DFT results

## Ca3Au5 (P-62m, hexagonal)
r2SCAN results
average net Bader charge per Ca atom: 1.44 e
average net Bader charge per Au atom: -0.87 e

## KAtCl4 (I4/mcm, tetragonal)
r2SCAN+rVV10 results
average net Bader charge per K atom: 0.87 e
average net Bader charge per At atom: 1.38 e
average net Bader charge per Cl atom: -0.56 e

## Mg3Ag5In (P63/mcm)
r2SCAN results
average net Bader charge per Mg atom: 1.57 e
average net Bader charge per Ag atom: -0.91 e
average net Bader charge per In atom: -0.16 e

## MnAl5 (P-62m, hexagonal)
r2SCAN results
average net Bader charge per Mn atom: -0.72 e
average net Bader charge per Al atom: 0.14 e

## YPdTeO6 (P-31c)
r2SCAN results
average net Bader charge per Y atom: 2.35 e
average net Bader charge per Pd atom: 1.32 e
average net Bader charge per Te atom: 3.43 e
average net Bader charge per O atom: -1.18 e

## Na(NH3)2Br (C2/c, monoclinic)
r2SCAN+rVV10 results
average net Bader charge per Na atom: 0.87 e
average net Bader charge per N atom: -1.18 e
average net Bader charge per H atom: 0.39 e
average net Bader charge per Br atom: -0.82 e

## TlInCl2 (Amm2, orthorhombic)
r2SCAN+rVV10 results
average net Bader charge per Tl atom: 0.69 e
average net Bader charge per In atom: 0.77 e
average net Bader charge per Cl atom: -0.73 e

## TlBiSnCl6 (P42nm, tetragonal)
r2SCAN+rVV10 results
average net Bader charge per Tl atom: 0.77 e
average net Bader charge per Bi atom: 1.76 e
average net Bader charge per Sn atom: 1.39 e
average net Bader charge per Cl atom: -0.65 e

## Sr8PdGe2 (C2/m, monoclinic)
r2SCAN results
average net Bader charge per Sr atom: 1.03 e
average net Bader charge per Pd atom: -3.07 e
average net Bader charge per Ge atom: -2.57 e

## SrRh2GeSi (P4/nmm, tetragonal)
r2SCAN results
average net Bader charge per Sr atom: 1.39 e
average net Bader charge per Rh atom: -0.94 e
average net Bader charge per Ge atom: 0.08 e
average net Bader charge per Si atom: 0.40 e

## TiNiCuGa (F-43m)
r2SCAN results
average net Bader charge per Ti atom: 1.38 e
average net Bader charge per Ni atom: -0.80 e
average net Bader charge per Cu atom: -0.49 e
average net Bader charge per Ga atom: -0.08 e

## Mg2Zn3Ga3 (Pmmm)
r2SCAN results
average net Bader charge per Mg atom: 1.59 e
average net Bader charge per Zn atom: -0.42 e
average net Bader charge per Ga atom: -0.64 e